First-principles data

r2SCAN+rVV10 gives orthorhombic BaYbCdSb$_{2}$ in Cmc2$_{1}$, no. 36 a conventional cell volume of 644.2 Å³ and a number of formula units Z of 4. DFT-r2SCAN gives orthorhombic ordered CsMg$_{0.5}$Cd$_{0.5}$Sb$_{0.75}$As$_{0.25}$ in Fmm2, no. 42 a conventional cell volume (48 atoms) of 1707 Å³ and a volume per atom of 35.56 Å³. DFT-r2SCAN predicts that orthorhombic Ba$_{2}$ZnHfO$_{5}$ in Imma, no. 74 has a conventional cell volume (36 atoms) of 552.6 Å³. DFT-HSE06 gives Mg2HfZn6 in P6/mmm a conventional cell volume of 153.5 Å³, a number of atoms in the cell of 9 and a volume per atom of 17.06 Å³. HISS gives tetragonal NbAg$_{2}$Cu in P4/mmm, no. 123 a conventional cell volume (Z = 1) of 69.17 Å³. DFT-r2SCAN gives orthorhombic CuAsO$_{4}$ in Cmcm, no. 63 a conventional cell volume of 261.8 Å³, a number of atoms in the cell of 24 and a volume per atom of 10.91 Å³. LAK predicts that trigonal In$_{2}$BN$_{3}$ in P3m1, no. 156 has a conventional cell volume (12 atoms) of 155.0 Å³ and a volume per atom of 12.92 Å³. DFT-r2SCAN predicts that orthorhombic YZrCo$_{8}$B$_{2}$ in Cmmm, no. 65 has a conventional cell volume of 288.2 Å³ and a number of atoms in the cell of 24. r2SCAN+rVV10 predicts that CsYP2Se6 in P312 has a conventional cell volume (Z = 1) of 348.6 Å³. DFT-r2SCAN gives rhombohedral Y$_{2}$AsS in R$\bar{3}$m, no. 166 a conventional cell volume (hexagonal axes, Z = 3) of 275.2 Å³ and a volume per atom of 22.93 Å³. DFT-r2SCAN gives CoSe in P63/mmc a conventional cell volume (Z = 2) of 57.55 Å³. SG4 predicts that monoclinic CaCuSbTe$_{3}$ in P2$_{1}$/m, no. 11 has a conventional cell volume (Z = 2) of 335.2 Å³. GFN1-xTB (tight binding) predicts that tetragonal Al$_{6}$As$_{5}$Sb in P$\bar{4}$m2, no. 115 has a conventional cell volume (12 atoms) of 267.2 Å³. DFT-r2SCAN predicts that K2MoI4O14 in C2/c has a conventional cell volume (Z = 4) of 1368 Å³. DFT-PBE predicts that tetragonal strontium manganese trioxide in I4/mcm, no. 140 has a conventional cell volume of 224.4 Å³ and a number of formula units Z of 4. vdW-DF2 gives triclinic CsVSSe$_{2}$ in P$\bar{1}$, no. 2 a conventional cell volume of 321.2 Å³ and a number of atoms in the cell of 10.